DFT results

Cr(SO4)F (space group C2/c) | HSE06 with independent particles, at long wavelengths | long-wave birefringence by independent particles on HSE06's bands 0.032 | long-wave refractive index by independent particles on HSE06's bands 1.68